Computed values

| formula | space group | functional | remark | result |
|---|---|---|---|---|
| cesium triiodide (CsI3) | R-3m | r²SCAN | - | volume of the conventional unit cell (hexagonal axes, 12 atoms) 584.8 Å³ |
| Hf3ZrO8 | P-4m2 | PET-MAD-S 1.6+D3(BJ) (machine-learned potential) | - | unit-cell volume (12 atoms) 132.7 Å³; volume per atom 11.06 Å³ |
| SnSiF6 | R-3m | HSE06+D3 | - | volume of the conventional unit cell (hexagonal axes) 283.9 Å³; number of formula units Z 3 |
| Cd2SSe | R-3m | SevenNet-0 (machine-learned potential) | - | cell volume (hexagonal axes) 267.4 Å³; number of atoms in the cell 12 |
| Ga2Al3Sb5 | Cm | GGA-PBEsol | doubtful: it relaxed to a cell whose proportions differ from the given one's by over 8% | unit cell volume (20 atoms) 577.7 Å³ |
| GaAl2P3 | C222 | WC | - | volume of the conventional unit cell (Z = 4) 492.8 Å³ |
| SrMgPt2Si2 | P-3m1 | r2SCAN+SOC | - | conventional cell volume 115.0 Å³; number of atoms in the cell 6; volume per atom 19.17 Å³ |
| Hf3TiIr4 | Imm2 | mBEEF | - | volume of the conventional unit cell 259.1 Å³; number of formula units Z 2 |
| cubic SrTiO3 | Pm-3m | GGA-PBEsol | - | unit cell volume (Z = 1) 59.13 Å³ |
| RbKHgSb | P-3m1 | GGA-PBEsol | - | unit cell volume (8 atoms) 295.7 Å³ |
| Sr2Ir4Ge3As | P-4m2 | r²SCAN | - | unit cell volume 188.1 Å³; number of formula units Z 1 |
| Mg2NbN3 | P21/c | HSE06 | - | conventional cell volume 250.8 Å³; number of atoms in the cell 24 |
| Sn4PbSeTe4 | R3m | HSE06 | - | unit cell volume (hexagonal axes, Z = 3) 959.5 Å³ |
| Y4Ru3Ni | I4/mmm | GGA-PBEsol | - | cell volume 300.8 Å³; number of formula units Z 2 |
| Ca2PoCl2 | R-3m | rev-vdW-DF2 | - | volume of the conventional unit cell (hexagonal axes) 454.3 Å³; number of formula units Z 3; volume per atom 30.29 Å³ |
| Ba2Rh4Ge2AsP | Amm2 | r²SCAN | - | conventional cell volume 425.3 Å³; number of formula units Z 2; volume per atom 21.26 Å³ |
| Hf6RhPb2 | P-62m | GGA-PBEsol | - | unit cell volume 189.6 Å³; number of atoms in the cell 9 |
| ZnZr2WO8 | P-1 | r²SCAN | - | conventional cell volume (Z = 2) 274.6 Å³ |
| BaLaRu2Ge2 | P4mm | vdW-DF-C09 | - | cell volume 140.6 Å³; number of formula units Z 1 |
| SiAs2O7 | P63/m | GGA-PBEsol | - | volume of the conventional unit cell (20 atoms) 261.4 Å³ |
| Ge3Si13 | P1 | r²SCAN | - | unit cell volume 658.9 Å³; number of formula units Z 2; volume per atom 20.59 Å³ |
| Sb3GaP4 | P3m1 | r2SCAN+D4+SOC | - | volume of the unit cell 236.7 Å³; number of atoms in the cell 8 |
| PrPdSnH2 | P63/mmc | r²SCAN | - | volume of the conventional unit cell (Z = 2) 155.5 Å³; volume per atom 15.55 Å³ |
| K2Na2ZnP2 | R-3m | r2SCAN+rVV10 | - | unit-cell volume (hexagonal axes, 21 atoms) 613.8 Å³; volume per atom 29.23 Å³ |
| Ta3WMoC4 | R3m | r²SCAN | - | cell volume V (hexagonal axes) 311.9 Å³; number of atoms in the cell 27 |
| rock-salt hafnium carbide | Fm-3m | LDA | - | cell volume V 95.86 Å³; number of atoms in the cell 8 |
| Y4Cu3Al5 | P2/m | r²SCAN | - | volume of the unit cell (12 atoms) 225.8 Å³; volume per atom 18.82 Å³ |
| Ba2MnO3 | P-3m1 | rigid-ion Morse (force field) | - | volume of the unit cell 102.3 Å³; number of formula units Z 1 |
| face-centered cubic argon | - | r2SCAN+D3(BJ) | - | unit cell volume 148.6 Å³; number of atoms in the cell 4 |
| NiCu5 | C2/m | PET-OMat-S (machine-learned potential) | - | cell volume V 138.9 Å³; number of formula units Z 2 |
| TiNH | F-43m | rSCAN | - | unit cell volume (12 atoms) 100.9 Å³ |
| RbEuAsSe3 | P21/c | r2SCAN+rVV10 | - | unit cell volume 702.2 Å³; number of atoms in the cell 24 |